First-principles data

orthorhombic Mn$_3$Al$_4$ (space group Immm, #71) was studied in MACE-MPA-0 (machine-learned potential), where its unit cell volume equals 193.7 Å³ and its number of formula units Z equals 2. rhombohedral Bi$_4$Se$_3$Te$_3$ (space group R3m, #160) was studied in GFN1-xTB (tight binding), where its conventional cell volume (hexagonal axes) equals 832.4 Å³, its number of formula units Z equals 3 and its volume per atom equals 27.75 Å³. Within r²SCAN+U, triclinic La$_2$MgMoO$_6$ (space group P$\bar{1}$, #2) is found to have a cell volume V of 126.8 Å³ and a number of atoms in the cell of 10. Within DFT-PBE, rhombohedral ZrMoCN (space group R3m, #160) is found to have a unit cell volume (hexagonal axes) of 136.5 Å³ and a number of formula units Z of 3. rhombohedral Sc$_6$YInO$_{12}$ (space group R$\bar{3}$, #148) was studied in MACE-MPA-0 (machine-learned potential), where its volume of the conventional unit cell (hexagonal axes, 60 atoms) equals 770.4 Å³. pyrite-type PdAs$_2$ was studied in PET-MAD-S 1.6 (machine-learned potential), where its cell volume (12 atoms) equals 221.8 Å³. MgTiSe3 (space group P4mm) was studied in vdW-DF-C09, where its cell volume (5 atoms) equals 135.7 Å³. monoclinic GaB$_3$As$_2$PSb (space group Cm, #8) was studied in DFT-r2SCAN, where its conventional cell volume (16 atoms) equals 261.9 Å³. Within DFT-r2SCAN, tetragonal Tb$_2$MgPd$_2$ (space group P4/mbm, #127) is found to have a unit-cell volume of 222.0 Å³ and a number of atoms in the cell of 10. Within MACE-MPA-0+D3(BJ) (machine-learned potential), orthorhombic Si$_2$N$_2$O (space group Cmc2$_1$, #36) is found to have a cell volume of 237.9 Å³, a number of atoms in the cell of 20 and a volume per atom of 11.90 Å³. Within SevenNet-l3i5 (machine-learned potential), ZrNi2Ge (space group P63/mmc) is found to have a unit-cell volume (8 atoms) of 117.1 Å³ and a volume per atom of 14.63 Å³. Within DFT-r2SCAN, Sr2SnF8 (space group C2/m) is found to have a unit cell volume of 347.0 Å³, a number of atoms in the cell of 22 and a volume per atom of 15.77 Å³. orthorhombic InAlPSb (space group Pmm2, #25) was studied in PET-MAD-S 1.6 (machine-learned potential), where its unit cell volume equals 108.9 Å³ and its number of formula units Z equals 1. tetragonal VFe$_4$Pt$_5$ (space group P4/mmm, #123) was studied in DFT-r2SCAN, where its unit-cell volume equals 139.2 Å³ and its number of atoms in the cell equals 10. Within Stillinger-Weber (force field), Cd2STe (space group P3m1) is found to have a conventional cell volume of 233.0 Å³ and a number of atoms in the cell of 8. Within DFT (LDA), rhombohedral PdZn (space group R$\bar{3}$m, #166) is found to have a unit-cell volume (hexagonal axes, Z = 3) of 81.95 Å³.